Simulation summary

When Zn4Zr9O3 (space group P63/mmc) is calculated with DFT-r2SCAN, the energy above hull (E_hull) is 11 meV per atom, the cohesive energy (E_coh) is 5.37 eV atom⁻¹, the density of states at the Fermi level is 0.53 per eV per atom, the γ_band is 19.8 mJ/(mol K²) and the crystal density is 7.09 g/cc.
We ran DFT-r2SCAN on tantalum (Ta) (space group Im-3m) and found that its energy above hull (E_hull) is 9 meV per atom, its cohesive energy (E_coh) is 7.96 eV atom⁻¹, its density of states at the Fermi level is 1.23 per eV per atom, its γ_band is 2.89 mJ/(mol K²), its crystal density is 16.65 g/cc and its E_form (SOC) is -0.001 eV atom⁻¹. Experimentally, Ta (Im-3m) has a cohesive energy of 8.1 eV per atom (0 K), a Sommerfeld coefficient of 6.15 mJ/(mol K²) and a density of 16600 kg/m³ (at STP).
When SrBaGe2 (space group Pmc21) is calculated with DFT-r2SCAN, the energy above hull (E_hull) is 30 meV per atom, the cohesive energy (E_coh) is 3.59 eV atom⁻¹, the density of states at the Fermi level is 0.24 per eV per atom, the γ_band is 2.28 mJ/(mol K²) and the crystal density is 5.00 g/cc.
When ScFeTeO6 (space group P42nm) is calculated with r2SCAN+U, the S_vib at 50 K is 5.4 J/(mol K), the S_vib at 100 K is 27.9 J/(mol K), the S_vib at 200 K is 89.1 J/(mol K), the S_vib at 298 K is 147.6 J/(mol K), the S_vib at 600 K is 279.0 J/(mol K) and the S_vib at 1000 K is 387.9 J/(mol K).
When PtLa (space group Cmcm) is calculated with DFT-r2SCAN, the average atomic volume at 300 K is 25.58 Å³ per atom, the theoretical density at a temperature of 300 K is 10.84 g/cc, the static-lattice bulk modulus is 89 GPa, the modulus of hydrostatic compression at a temperature of 0 K is 88 GPa, the modulus of hydrostatic compression at a temperature of 300 K is 85 GPa and the heat capacity C_p at 300 K is 51.2 J/(mol K).
When MoSn2 (space group I4/mcm) is calculated with PBEsol+DMFT, the Sommerfeld coefficient is 4.380 mJ/(mol K²).
We ran PBEsol+DMFT on Al2CuRu (space group Fm-3m) and found that its Sommerfeld coefficient is 3.960 mJ/(mol K²).
We ran DFT-r2SCAN on Sc4CSb2N (space group P-3m1) and found that its energy above hull (E_hull) is 125 meV per atom, its cohesive energy (E_coh) is 5.34 eV atom⁻¹, its density of states at the Fermi level is 0.51 per eV per atom, its γ_band is 9.68 mJ/(mol K²), its crystal density is 5.35 g/cc and its E_form (SOC) is -1.139 eV atom⁻¹.
We ran r2SCAN, harmonic, at constant volume on cobalt monoboride (CoB) (space group Pnma) and found that its C_v (r2SCAN, harmonic, T = 298 K) is 35.4 J/(mol K). In experiments on it, the heat capacity is 34.6 J/(mol K) (B27, 298 K).
When AlRuCoTi (space group F-43m) is calculated with r2SCAN, quasi-harmonic to first order, at constant pressure, with the electrons' part, if any, the C_P (r²SCAN, T = 300 K) is 88.8 J/(mol K).
We ran PBEsol+DMFT on a slab cut parallel to the (0001) plane of Co3V (about 14 Å thick) and found that its Sommerfeld coefficient is 21.808 mJ/(mol K²).
We ran r2SCAN+rVV10 on LaCaTe2 (space group P4/mmm) and found that its energy above hull (E_hull) is 36 meV per atom, its cohesive energy (E_coh) is 4.71 eV atom⁻¹, its density of states at the Fermi level is 0.37 per eV per atom, its γ_band is 3.48 mJ/(mol K²), its crystal density is 5.47 g/cc and its E_form (SOC) is -1.841 eV atom⁻¹.
We ran PBEsol+DMFT on Mo (space group R-3m) and found that its Sommerfeld coefficient is 3.305 mJ/(mol K²). When Mo (Im-3m) is measured, the Sommerfeld coefficient is 1.75 mJ/(mol K²) (enriched isotope Mo-100, ac calorimetry).
When the (110) surface of TiNi4Al5 (space group P4/mmm) (8.1 Å film) is calculated with PBEsol+DMFT, the Sommerfeld coefficient is 15.93 mJ/(mol K²).
When rutile germanium dioxide (GeO2) (space group P42/mnm) is calculated with DFT-r2SCAN, the heat capacity at constant volume (50 K) is 2.7 J/(mol K), the heat capacity at constant volume (100 K) is 14.1 J/(mol K), the heat capacity at constant volume (200 K) is 36.3 J/(mol K), the heat capacity at constant volume (298 K) is 50.4 J/(mol K), the heat capacity at constant volume (600 K) is 66.9 J/(mol K) and the heat capacity at constant volume (1000 K) is 71.7 J/(mol K). Measurements on GeO2 (P42/mnm) find a heat capacity of 50.166 J/(mol K) (crII, 298.15 K).
We ran DFT-r2SCAN on Ga2Ru4MnCr (space group P4/mmm) and found that its energy above hull (E_hull) is 0.0 meV per atom, its cohesive energy (E_coh) is 4.98 eV atom⁻¹, its density of states at the Fermi level is 0.74 per eV per atom, its γ_band is 13.92 mJ/(mol K²) and its crystal density is 10.18 g/cc.